Calculated properties

AgCdGaTe₃ (Cm), at 300 K by r²SCAN+rVV10 => lattice thermal conductivity within one 100 nm grain (a) 0.84 W/(m K), lattice thermal conductivity within one 100 nm grain (b) 1.4 W/(m K), lattice thermal conductivity within one 100 nm grain (c) 0.88 W/(m K)
non-crystalline Si₀.₁₆₅B₀.₇₅₃C₀.₀₈₂:H (15 at.% H, density 2.298 g/cm³) by r²SCAN with HSE06's shift (remark: a learned potential made the glass; this method failed a lab check: refractive index) => refractive index at 633 nm 3.464
Sr2CoSi2O7 (P-421m) by r²SCAN+U => electron effective mass 0.47 m_e
hexagonal cobalt(II) sulfide by r2SCAN => interband ε2 (3 eV) 7.9, interband ε2 (5 eV) 4.1
HfMoCu (P4/nmm) by r2SCAN => bulk modulus 176 GPa
Sc₂TaIr₉ (P4/mmm) by r2SCAN => elastic constant (C11) 422 GPa, elastic constant (C12) 225 GPa, elastic constant (C13) 221 GPa, elastic constant (C33) 411 GPa, elastic constant (C44) 204 GPa, elastic constant (C66) 214 GPa
LaNiAs (P-6m2) by r2SCAN (remark: metallic, and in good metals electrons carry most of the heat) => bulk over shear modulus 2.32, longitudinal sound speed 4.70 km/s, transverse sound speed 2.46 km/s, mean sound speed 2.75 km/s, Debye temperature 299 K, minimum lattice thermal conductivity 0.71 W/(m K)
ZrAl₃ contact to AlN(0001) by r2SCAN => interface energy 1.96 J/m²
Zr2NbAl2 (P4/mbm) by r2SCAN => states at the Fermi level per eV per atom of its element (Zr 4d) 0.89, states at the Fermi level per eV per atom of its element (Nb 4d) 1.53, states at the Fermi level per eV per atom of its element (Al 3p) 0.18
CoAuO₂ (R-3m), (01-18) surface, no spin by r2SCAN (remark: may be polar) => surface energy 1.51 J/m2
BaHg2F6 (P-31m) by r²SCAN + SOC => r2SCAN gap with the coupling 2.69 eV
Sr₂CuAl₂ (Immm) by r2SCAN => electrons per atom (filled shells, Cu 3d) 9.8, band centre from the Fermi level (filled shells, Cu 3d) -3.00 eV, electrons per atom (filled shells, Al 3p) 2.9, band centre from the Fermi level (filled shells, Al 3p) -1.99 eV